First-principles data

With r2SCAN, we obtain for orthorhombic Ag3 Ga1 La1 in Cmcm an energy above hull of 81 meV/atom, a cohesive energy of 3.36 eV/atom, a states at Fermi level of 0.50 per eV per atom, an unenhanced Sommerfeld coefficient of 5.95 mJ/(mol K²) and a density of 8.12 g/cm³. Calculations on orthorhombic Ag3 Sn1 Sr4 in Pmm2 with r2SCAN yield an energy above hull of 74 meV/atom, a cohesive energy of 2.77 eV/atom, a states at Fermi level of 0.65 per eV per atom, an unenhanced Sommerfeld coefficient of 12.32 mJ/(mol K²), a density of 5.05 g/cm³ and a formation energy with spin-orbit coupling of -0.389 eV/atom. With r2SCAN, we obtain for tetragonal Al9 Cu2 Y1 in I41/amd an energy above hull of 87 meV/atom, a cohesive energy of 3.86 eV/atom, a states at Fermi level of 0.46 per eV per atom, an unenhanced Sommerfeld coefficient of 12.8 mJ/(mol K²) and a density of 3.88 g/cm³. Calculations on InAl(BO3)2 in R-3 with a learned potential, quasi-harmonic to first order, at constant pressure, without any electrons' part, on a structure that the potential relaxed and DFT didn't yield a heat capacity at constant pressure at 300 K by a learned potential of 148 J/(mol K). Calculations on cubic Fe1 Hf1 In1 Ir1 in F-43m (ε_biax = -2.4% in the (110) plane) with PBEsol+DMFT yield an electronic heat capacity coefficient γ of 2.460 mJ/(mol K²). With r²SCAN+rVV10, we obtain for orthorhombic Ca1 P4 Sr2 in Fdd2 an isochoric heat capacity (50 K) of 42.0 J/(mol K), an isochoric heat capacity (100 K) of 99.4 J/(mol K), an isochoric heat capacity (200 K) of 145.6 J/(mol K), an isochoric heat capacity (298 K) of 160.3 J/(mol K), an isochoric heat capacity (600 K) of 170.8 J/(mol K) and an isochoric heat capacity (1000 K) of 172.9 J/(mol K). Calculations on the (001) surface of W2Mo in I4/mmm (9.4 Å film) with PBEsol+DMFT yield an electronic heat capacity coefficient γ of 7.647 mJ/(mol K²). With PBEsol, we obtain for InAlO2 in P63/mmc a lowest optical phonon at the zone centre (negative if imaginary) of 46.68 cm⁻¹, a mean linear thermal expansion coefficient at 300 K of 8.144 10⁻⁶/K, a thermal expansion coefficient across the c axis at 300 K of 8.267 10⁻⁶/K, a thermal expansion coefficient along the c axis at 300 K of 7.899 10⁻⁶/K, a mean Grüneisen parameter at 300 K of 1.456 and a heat capacity at constant pressure at 300 K of 76.12 J/(mol K). With PBEsol+DMFT, we obtain for HfMgTi2As2 in I4mm an electronic heat capacity coefficient γ of 16.542 mJ/(mol K²). Calculations on hexagonal Al1 Cu1 Y1 in P-62m with r2SCAN yield a vibrational entropy (50 K) of 8.1 J/(mol K), a vibrational entropy (100 K) of 30.9 J/(mol K), a vibrational entropy (200 K) of 70.5 J/(mol K), a vibrational entropy (298 K) of 97.5 J/(mol K), a vibrational entropy (600 K) of 148.2 J/(mol K) and a vibrational entropy (1000 K) of 186.0 J/(mol K). Calculations on monoclinic As1 Ru1 Te1 in P21/c with r2SCAN yield a vibrational entropy (50 K) of 5.4 J/(mol K), a vibrational entropy (100 K) of 24.6 J/(mol K), a vibrational entropy (200 K) of 62.1 J/(mol K), a vibrational entropy (298 K) of 88.8 J/(mol K), a vibrational entropy (600 K) of 139.2 J/(mol K) and a vibrational entropy (1000 K) of 177.0 J/(mol K). With r2SCAN, we obtain for tetragonal Ba11 In6 O3 in I4/mcm a vibrational entropy (50 K) of 220 J/(mol K), a vibrational entropy (100 K) of 476 J/(mol K), a vibrational entropy (200 K) of 790 J/(mol K), a vibrational entropy (298 K) of 982 J/(mol K), a vibrational entropy (600 K) of 1326 J/(mol K) and a vibrational entropy (1000 K) of 1580 J/(mol K). With r2SCAN, we obtain for tetragonal Nb1 Pd2 V1 in P4/mmm an energy above hull of 83 meV/atom, a cohesive energy of 5.08 eV/atom, a states at Fermi level of 0.73 per eV per atom, an unenhanced Sommerfeld coefficient of 6.92 mJ/(mol K²) and a density of 9.69 g/cm³. Calculations on beta-Ga2O3 in C2/m with r²SCAN, harmonic, at constant volume yield a harmonic heat capacity at 298 K by r2SCAN of 91.0 J/(mol K). When Ga2O3 (C2/m) is measured, the heat capacity is 92.11 J/(mol K) (monoclinic, 298 K). With PBEsol+DMFT, we obtain for tetragonal Cu3 Ti2 in P4/nmm (+3.38% shear deformation between [100] and [001]) an electronic heat capacity coefficient γ of 12.110 mJ/(mol K²). Calculations on monoclinic Cs3 Ga1 Se3 in P21/c with r²SCAN+rVV10 yield an isochoric heat capacity (50 K) of 103.6 J/(mol K), an isochoric heat capacity (100 K) of 143.5 J/(mol K), an isochoric heat capacity (200 K) of 164.5 J/(mol K), an isochoric heat capacity (298 K) of 170.1 J/(mol K), an isochoric heat capacity (600 K) of 173.6 J/(mol K) and an isochoric heat capacity (1000 K) of 174.3 J/(mol K).